WVO5 in I4mm was studied in DFT-PBE, where its unit cell volume (Z = 2) equals 235.2 Å³.

IrGe in F-43m was studied in DFT-PBEsol, where its unit-cell volume (Z = 4) equals 163.3 Å³.

TiZr4TaN6 in P4mm was studied in PET-OMat-S (machine-learned potential), where its volume of the unit cell (Z = 1) equals 138.5 Å³.

Ti2Mo2CN3 in Imm2 was studied in DFT-PBE, where its unit cell volume equals 162.5 Å³ and its number of formula units Z equals 2.

Within DFT-r2SCAN, Lu2SeF4 in R-3m is found to have a volume of the conventional unit cell (hexagonal axes, 21 atoms) of 286.4 Å³.

Within DFT-PBEsol, zinc-blende ZnS is found to have a volume of the conventional unit cell (8 atoms) of 153.8 Å³ and a volume per atom of 19.23 Å³.

ZnPd2Nb in P4/mmm was studied in DFT-r2SCAN, where its unit-cell volume (4 atoms) equals 60.00 Å³.

AgNaLa2Ba2S6 in Amm2 was studied in PET-OMat-S (machine-learned potential), where its volume of the unit cell equals 654.2 Å³ and its number of atoms in the cell equals 24.